Computed values

formula & space group & case & method & remark & result \\
\hline
trigonal BaGeTeO$_{6}$ & #149 & free carriers (electrons) & r2SCAN + SOC & - & Seebeck coefficient S at T = 900 K and doping concentration 1e+18 cm⁻³ -552 μV/K; Seebeck coefficient S at T = 900 K and doping concentration 1e+19 cm⁻³ -355 μV/K; Seebeck coefficient S at T = 900 K and doping concentration 1e+20 cm⁻³ -172 μV/K \\
Sb2Te2Se & R3m & holes & HSE06 + SOC & - & Seebeck coefficient S at T = 900 K and doping concentration 1e+19 cm⁻³ 225 μV/K; Seebeck coefficient S at T = 900 K and doping concentration 1e+20 cm⁻³ 248 μV/K; Seebeck coefficient S at T = 900 K and doping concentration 1e+21 cm⁻³ 101 μV/K \\
hexagonal Ga$_{5}$O$_{7}$(OH) & #186 & free carriers (electrons) & HSE06 + SOC & - & Seebeck coefficient S at T = 900 K and doping concentration 1e+18 cm⁻³ -474 μV/K; Seebeck coefficient S at T = 900 K and doping concentration 1e+19 cm⁻³ -279 μV/K; Seebeck coefficient S at T = 900 K and doping concentration 1e+20 cm⁻³ -111 μV/K \\
hexagonal Ba$_{3}$CrN$_{3}$ & #176 & holes & HSE06 + SOC & - & Seebeck coefficient S at T = 900 K and doping concentration 1e+18 cm⁻³ -21 μV/K; Seebeck coefficient S at T = 900 K and doping concentration 1e+19 cm⁻³ -21 μV/K; Seebeck coefficient S at T = 900 K and doping concentration 1e+20 cm⁻³ -21 μV/K; Seebeck coefficient S at T = 900 K and doping concentration 1e+21 cm⁻³ -26 μV/K \\
tetragonal ErBi$_{2}$O$_{4}$I & #123 & holes & r2SCAN + SOC & - & Seebeck coefficient S at T = 900 K and doping concentration 1e+18 cm⁻³ 725 μV/K; Seebeck coefficient S at T = 900 K and doping concentration 1e+19 cm⁻³ 528 μV/K; Seebeck coefficient S at T = 900 K and doping concentration 1e+20 cm⁻³ 330 μV/K; Seebeck coefficient S at T = 900 K and doping concentration 1e+21 cm⁻³ 145 μV/K \\
rhombohedral Au$_{4}$SnP$_{10}$ & #160 & holes & r2SCAN + SOC & The undoped crystal's own electrons and holes change the coefficient by 10 μV/K or more up to 10²⁰ per cm³ at 300 K, up to 10²⁰ at 600 K and up to 10²¹ at 900 K, and the second set's often at heavier doping and lower temperature too. Those values, of which some even have their sign reversed, hang on the overlap, and on giving electrons and holes the same relaxation time. r2SCAN can close a real gap. HSE06 gives these bands no gap & Seebeck coefficient S at T = 900 K and doping concentration 1e+18 cm⁻³ -18 μV/K; Seebeck coefficient S at T = 900 K and doping concentration 1e+19 cm⁻³ -16 μV/K; Seebeck coefficient S at T = 900 K and doping concentration 1e+20 cm⁻³ 1 μV/K; Seebeck coefficient S at T = 900 K and doping concentration 1e+21 cm⁻³ 62 μV/K \\
tetragonal ordered Sr$_{0.75}$Ca$_{0.25}$F$_{2}$ & #139 & holes & r2SCAN + SOC & - & Seebeck coefficient S at T = 900 K and doping concentration 1e+18 cm⁻³ 958 μV/K; Seebeck coefficient S at T = 900 K and doping concentration 1e+19 cm⁻³ 760 μV/K; Seebeck coefficient S at T = 900 K and doping concentration 1e+20 cm⁻³ 562 μV/K; Seebeck coefficient S at T = 900 K and doping concentration 1e+21 cm⁻³ 364 μV/K \\
SrWON2 & P1 & electrons & HSE06 + SOC & - & Seebeck coefficient S at T = 900 K and doping concentration 1e+18 cm⁻³ -653 μV/K; Seebeck coefficient S at T = 900 K and doping concentration 1e+19 cm⁻³ -456 μV/K; Seebeck coefficient S at T = 900 K and doping concentration 1e+20 cm⁻³ -260 μV/K; Seebeck coefficient S at T = 900 K and doping concentration 1e+21 cm⁻³ -77 μV/K \\
monoclinic Y(CN$_{2}$)F & #11 & free carriers (electrons) & HSE06 + SOC & - & Seebeck coefficient S at T = 900 K and doping concentration 1e+18 cm⁻³ -665 μV/K; Seebeck coefficient S at T = 900 K and doping concentration 1e+19 cm⁻³ -466 μV/K; Seebeck coefficient S at T = 900 K and doping concentration 1e+20 cm⁻³ -271 μV/K; Seebeck coefficient S at T = 900 K and doping concentration 1e+21 cm⁻³ -99 μV/K \\
trigonal YAlWO$_{6}$ & #163 & free carriers (electrons) & r2SCAN + SOC & - & Seebeck coefficient S at T = 900 K and doping concentration 1e+18 cm⁻³ -724 μV/K; Seebeck coefficient S at T = 900 K and doping concentration 1e+19 cm⁻³ -526 μV/K; Seebeck coefficient S at T = 900 K and doping concentration 1e+20 cm⁻³ -331 μV/K; Seebeck coefficient S at T = 900 K and doping concentration 1e+21 cm⁻³ -156 μV/K \\
rhombohedral ordered Mg$_{0.5}$Zn$_{0.5}$Te & #160 & holes & HSE06 + SOC & - & Seebeck coefficient S at T = 900 K and doping concentration 1e+18 cm⁻³ 645 μV/K; Seebeck coefficient S at T = 900 K and doping concentration 1e+19 cm⁻³ 447 μV/K; Seebeck coefficient S at T = 900 K and doping concentration 1e+20 cm⁻³ 256 μV/K; Seebeck coefficient S at T = 900 K and doping concentration 1e+21 cm⁻³ 99 μV/K \\
stibiocolumbite (NbSbO$_{4}$) & - & holes & r2SCAN + SOC & - & Seebeck coefficient S at T = 900 K and doping concentration 1e+18 cm⁻³ 774 μV/K; Seebeck coefficient S at T = 900 K and doping concentration 1e+19 cm⁻³ 575 μV/K; Seebeck coefficient S at T = 900 K and doping concentration 1e+20 cm⁻³ 376 μV/K; Seebeck coefficient S at T = 900 K and doping concentration 1e+21 cm⁻³ 176 μV/K \\
trigonal BaMg$_{2}$P$_{2}$ & #164 & free carriers (electrons) & HSE06 + SOC & - & Seebeck coefficient S at T = 900 K and doping concentration 1e+18 cm⁻³ -665 μV/K; Seebeck coefficient S at T = 900 K and doping concentration 1e+19 cm⁻³ -468 μV/K; Seebeck coefficient S at T = 900 K and doping concentration 1e+20 cm⁻³ -273 μV/K; Seebeck coefficient S at T = 900 K and doping concentration 1e+21 cm⁻³ -106 μV/K \\
GeSiO4 & P3121 & holes & r2SCAN + SOC & The holes are so heavy that they may hop rather than move in bands, which the calculation assumes & Seebeck coefficient S at T = 900 K and doping concentration 1e+18 cm⁻³ 883 μV/K; Seebeck coefficient S at T = 900 K and doping concentration 1e+19 cm⁻³ 685 μV/K; Seebeck coefficient S at T = 900 K and doping concentration 1e+20 cm⁻³ 486 μV/K; Seebeck coefficient S at T = 900 K and doping concentration 1e+21 cm⁻³ 288 μV/K \\
orthorhombic AgCuS & #63 & holes & r2SCAN + SOC & The undoped crystal's own electrons and holes change the coefficient by 10 μV/K or more up to 10¹⁹ per cm³ at 600 K and up to 10²⁰ at 900 K, and the second set's often at heavier doping and lower temperature too. Those values, of which some even have their sign reversed, hang on the gap, and on giving electrons and holes the same relaxation time. r2SCAN usually makes a gap too narrow. HSE06 gives these bands a gap of 1.03 eV & Seebeck coefficient S at T = 900 K and doping concentration 1e+20 cm⁻³ 237 μV/K; Seebeck coefficient S at T = 900 K and doping concentration 1e+21 cm⁻³ 120 μV/K \\
triclinic SrLa$_{5}$F$_{17}$ & #1 & free carriers (electrons) & r2SCAN + SOC & The electrons are so heavy that they may hop rather than move in bands, which the calculation assumes & Seebeck coefficient S at T = 900 K and doping concentration 1e+18 cm⁻³ -911 μV/K; Seebeck coefficient S at T = 900 K and doping concentration 1e+19 cm⁻³ -712 μV/K; Seebeck coefficient S at T = 900 K and doping concentration 1e+20 cm⁻³ -514 μV/K; Seebeck coefficient S at T = 900 K and doping concentration 1e+21 cm⁻³ -315 μV/K \\
trigonal SrTiTeO$_{6}$ & #149 & holes & HSE06 + SOC & The holes are so heavy that they may hop rather than move in bands, which the calculation assumes & Seebeck coefficient S at T = 900 K and doping concentration 1e+18 cm⁻³ 860 μV/K; Seebeck coefficient S at T = 900 K and doping concentration 1e+19 cm⁻³ 662 μV/K; Seebeck coefficient S at T = 900 K and doping concentration 1e+20 cm⁻³ 463 μV/K; Seebeck coefficient S at T = 900 K and doping concentration 1e+21 cm⁻³ 265 μV/K \\
rhombohedral TiNb(PO$_{4}$)$_{3}$ & #161 & holes & r2SCAN + SOC & The holes are so heavy that they may hop rather than move in bands, which the calculation assumes & Seebeck coefficient S at T = 900 K and doping concentration 1e+18 cm⁻³ 829 μV/K; Seebeck coefficient S at T = 900 K and doping concentration 1e+19 cm⁻³ 630 μV/K; Seebeck coefficient S at T = 900 K and doping concentration 1e+20 cm⁻³ 432 μV/K; Seebeck coefficient S at T = 900 K and doping concentration 1e+21 cm⁻³ 235 μV/K \\
Cu2GaAlO4 & P-3m1 & holes & r2SCAN + SOC & - & Seebeck coefficient S at T = 900 K and doping concentration 1e+18 cm⁻³ 900 μV/K; Seebeck coefficient S at T = 900 K and doping concentration 1e+19 cm⁻³ 702 μV/K; Seebeck coefficient S at T = 900 K and doping concentration 1e+20 cm⁻³ 504 μV/K; Seebeck coefficient S at T = 900 K and doping concentration 1e+21 cm⁻³ 303 μV/K \\
2H-BaNiO3 & P63/mmc & electrons & r2SCAN+U + SOC & - & Seebeck coefficient S at T = 900 K and doping concentration 1e+18 cm⁻³ -865 μV/K; Seebeck coefficient S at T = 900 K and doping concentration 1e+19 cm⁻³ -667 μV/K; Seebeck coefficient S at T = 900 K and doping concentration 1e+20 cm⁻³ -469 μV/K; Seebeck coefficient S at T = 900 K and doping concentration 1e+21 cm⁻³ -272 μV/K \\
hexagonal NaSrP & #189 & holes & r2SCAN + SOC & - & Seebeck coefficient S at T = 900 K and doping concentration 1e+18 cm⁻³ 713 μV/K; Seebeck coefficient S at T = 900 K and doping concentration 1e+19 cm⁻³ 516 μV/K; Seebeck coefficient S at T = 900 K and doping concentration 1e+20 cm⁻³ 328 μV/K; Seebeck coefficient S at T = 900 K and doping concentration 1e+21 cm⁻³ 188 μV/K \\
monoclinic AgAuS & #11 & free carriers (electrons) & r2SCAN + SOC & The undoped crystal's own electrons and holes change the coefficient by 10 μV/K or more up to 10¹⁸ per cm³ at 600 K and up to 10¹⁹ at 900 K, and the second set's often at heavier doping and lower temperature too. Those values hang on the gap, and on giving electrons and holes the same relaxation time. r2SCAN usually makes a gap too narrow. HSE06 gives these bands a gap of 0.75 eV & Seebeck coefficient S at T = 900 K and doping concentration 1e+18 cm⁻³ -136 μV/K; Seebeck coefficient S at T = 900 K and doping concentration 1e+19 cm⁻³ -214 μV/K; Seebeck coefficient S at T = 900 K and doping concentration 1e+20 cm⁻³ -98 μV/K \\
monoclinic PbP$_{7}$ & #14 & free carriers (electrons) & HSE06 + SOC & - & Seebeck coefficient S at T = 900 K and doping concentration 1e+18 cm⁻³ -667 μV/K; Seebeck coefficient S at T = 900 K and doping concentration 1e+19 cm⁻³ -500 μV/K; Seebeck coefficient S at T = 900 K and doping concentration 1e+20 cm⁻³ -305 μV/K; Seebeck coefficient S at T = 900 K and doping concentration 1e+21 cm⁻³ -124 μV/K \\
orthorhombic Pb$_{5}$Zr$_{3}$Ti$_{2}$O$_{15}$ & #35 & holes & r2SCAN + SOC & - & Seebeck coefficient S at T = 900 K and doping concentration 1e+18 cm⁻³ 641 μV/K; Seebeck coefficient S at T = 900 K and doping concentration 1e+19 cm⁻³ 444 μV/K; Seebeck coefficient S at T = 900 K and doping concentration 1e+20 cm⁻³ 251 μV/K; Seebeck coefficient S at T = 900 K and doping concentration 1e+21 cm⁻³ 98 μV/K \\